DFT results

According to DFT (r2SCAN), NiPt₃Ag₂ (space group P-3m1, #164) has a C11 of 319 GPa, a C12 of 141 GPa, a C13 of 123 GPa, a C33 of 280 GPa, a C44 of 38.9 GPa and a C14 of -16.6 GPa.
At the DFT (r2SCAN) level, Sc₃AlO (space group Cmmm, #65) shows a shear modulus G of 68.2 GPa, a Young's modulus of elasticity of 167 GPa, a Poisson's ratio of 0.22, a volumetric mass density of 3.48 g/cm^3, a K of 100 GPa and a Ranganathan–Ostoja-Starzewski anisotropy index of 0.22.
According to DFT (r2SCAN), Zn₂Ga₂O₅ (space group R3m, #160) (under biaxial strain of +3% in the (10-10) plane) has an atomic volume of 11 Å^3/atom.
According to DFT (r2SCAN), α-ThSi2-type LaSi₂(105) has a surface energy γ of 0.8 J m⁻².
At the DFT (r2SCAN) level, trirutile-type Al₂TeO₆ shows a square root of the per-axis mean-square displacement (MSD) of Al at 0 K of 0.042 Å, a square root of the per-axis mean-square displacement (MSD) of Te at 0 K of 0.025 Å and a square root of the per-axis mean-square displacement (MSD) of O at 0 K of 0.049 Å.
At the DFT (r2SCAN) level, Ti2MnRh2CuAl2 (space group P-4m2) shows a 3d-projected electron count per Cu site in the occupied bands of 9.7, a Cu 3d-band center vs. EF (occupied states) of -3.69 eV, a 3p-projected electron count per Al site in the occupied bands of 2.5 and an Al 3p-band center vs. EF (occupied states) of -3.39 eV.
According to DFT (r2SCAN), RbKCd2Sb2 (space group P-3m1) has a lowest optical-branch frequency at the BZ center (negative for an imaginary mode) of 34.61 cm-1.
At the strained cells' levels (r²SCAN, without spin-orbit coupling) level, Zn₃BeTe₄ (space group I-42m, #121) (temperature: 900, bands: hse06, carriers: holes, doping: 19) shows a valence-band deformation potential of 2.0 eV.
According to hybrid DFT (HSE06), FeV₂O₆ (space group C2/c, #15) has a high-frequency dielectric constant of 4.30, a refractive index of 2.07, a birefringence Δn of 0.051, a sub-bandgap reflectance of 0.122 and an electronic polarisability of 15.4 Å³ per formula unit.
At the DFT (r2SCAN) level, ZrNiP₂ (space group P4/nmm, #129) shows a ρa(300 K) of 20 μΩ·cm and a c-axis resistivity at 300 K of 69 μΩ·cm.
According to r²SCAN+rVV10, Y₅In₂Te₂ (space group Cmce, #64) (remark: metallic, and in good metals electrons carry most of the heat) has a ratio of bulk modulus to shear modulus of 1.97, a P-wave velocity VP of 4.20 km s⁻¹, a shear sound velocity of 2.31 km s⁻¹, an average sound velocity of 2.58 km s⁻¹, a Debye temp. of 252 K and a lower limit of lattice thermal conductivity of 0.53 W/(m·K).
At the r²SCAN+rVV10 level, La₄SnBiSe₂ (space group P2/m, #10) shows a free-carrier plasma frequency of 3.02 eV, a root-mean-square Fermi velocity of 5.97 ×10⁵ m/s, a resistivity–mean free path product (ρλ) of 32.3 ×10⁻¹⁶ Ω m², a smallest principal plasma frequency of 2.98 eV, a largest principal plasma frequency of 3.04 eV and a resistivity × MFP along the best axis of 31.5 ×10⁻¹⁶ Ω m².
At the r²SCAN+U+rVV10 level, Ag₂VBr₆ (space group C2/c, #15) shows an energy above the convex hull of 140 meV per atom and a volumetric mass density of 4.30 g/cm^3.
At the hybrid DFT (HSE06) level, Zn₂AlPN₄ (space group Pmn2₁, #31) shows a formation energy of -0.7 eV atom⁻¹.
At the DFT-PBE level, Rb3Nb2AsSe11 (space group Cc) shows a formation energy of -0.8 eV atom⁻¹.
According to hybrid DFT (HSE06), NaLiGe₄O₉ (space group Pca2₁, #29) has a calculated smallest direct gap of 4.80 eV and a calculated Eg (with SOC) of 4.80 eV.